Crystal, Symmetry, Case, Functional, Remark, Result
SrAl2H2, No. 164, at the lattice parameters of SrGa2H2, PBEsol, doubtful, "ħω_p,c 2.180 eV; ρλ figure of merit for c-axis transport 67.75 10⁻¹⁶ Ω m²"
La2InCuSi2, P-6m2, on the lattice of La2AgCuSi2, r²SCAN, doubtful, "ħω_p,c 2.047 eV; ρλ figure of merit for c-axis transport 26.88 10⁻¹⁶ Ω m²"
NbZrN, P4/nmm, on the lattice of NbMoN, r²SCAN, doubtful, "ħω_p,c 3.720 eV"